monoclinic Ag6Zn3In (space group P2_1/m, #11) by r2SCAN meta-GGA => electrons per atom (filled shells, Ag 4d) 9.8, band centre from the Fermi level (filled shells, Ag 4d) -5.26 eV, electrons per atom (filled shells, Zn 3d) 10, band centre from the Fermi level (filled shells, Zn 3d) -7.83 eV, electrons per atom (filled shells, In 5s) 1.3, band centre from the Fermi level (filled shells, In 5s) -5.90 eV
monoclinic K2CeS3 (space group C2/m, #12) by r2SCAN+rVV10 => electrons per atom (filled shells, K 3p) 6.0, band centre from the valence band top (filled shells, K 3p) -12.29 eV, electrons per atom (filled shells, Ce 5d) 2.1, electrons per atom (filled shells, Ce 4f) 1.0, band centre from the valence band top (filled shells, Ce 4f) -0.35 eV, electrons per atom (filled shells, S 3p) 4.8
tetragonal BaNi8As4 (space group I4/m, #87) by r2SCAN meta-GGA => electrons per atom (filled shells, As 4p) 4.0, band centre from the Fermi level (filled shells, As 4p) -4.74 eV
rhombohedral CsPbF3 (space group R3c, #161) by r2SCAN meta-GGA => electrons per atom (filled shells, F 2p) 5.7, band centre from the valence band top (filled shells, F 2p) -3.24 eV
tetragonal Ba2MgZn3Ge4 (space group P-4m2, #115) by r2SCAN meta-GGA => electrons per atom (filled shells, Ba 5p) 6.0, band centre from the Fermi level (filled shells, Ba 5p) -13.46 eV, electrons per atom (filled shells, Zn 3d) 10, band centre from the Fermi level (filled shells, Zn 3d) -7.40 eV, electrons per atom (filled shells, Ge 4s) 1.7, band centre from the Fermi level (filled shells, Ge 4s) -8.16 eV
tetragonal Ti5Si2Sb (space group I4/mcm, #140) by r2SCAN meta-GGA => electrons per atom (filled shells, Sb 5p) 3.8, band centre from the Fermi level (filled shells, Sb 5p) -3.62 eV
BaMnGe (space group P4/nmm) by r2SCAN meta-GGA => electrons per atom (filled shells, Ge 4p) 4.1, band centre from the Fermi level (filled shells, Ge 4p) -1.96 eV
tetragonal TmRh4B4 (space group P4_2/nmc, #137) by r2SCAN meta-GGA => electrons per atom (filled shells, Tm 5d) 1.9, band centre from the Fermi level (filled shells, Tm 5d) -3.70 eV, electrons per atom (filled shells, Rh 4d) 8.1, band centre from the Fermi level (filled shells, Rh 4d) -3.64 eV, electrons per atom (filled shells, B 2p) 2.4, band centre from the Fermi level (filled shells, B 2p) -4.85 eV
Pd2AgAs (space group Cmcm) by r2SCAN meta-GGA => electrons per atom (filled shells, As 4p) 3.5, band centre from the Fermi level (filled shells, As 4p) -4.94 eV
trigonal SrMg2S3 (space group P-3m1, #164) by r2SCAN meta-GGA => electrons per atom (filled shells, S 3p) 5.5, band centre from the valence band top (filled shells, S 3p) -1.81 eV
rhombohedral Cd2PaVO6 (space group R3, #146) by r2SCAN meta-GGA => electrons per atom (filled shells, V 3d) 3.1, band centre from the valence band top (filled shells, V 3d) -2.39 eV, electrons per atom (filled shells, O 2p) 4.9, band centre from the valence band top (filled shells, O 2p) -4.35 eV
orthorhombic ScZnGa4 (space group Immm, #71) by r2SCAN meta-GGA => electrons per atom (filled shells, Ga 4p) 2.3, band centre from the Fermi level (filled shells, Ga 4p) -3.91 eV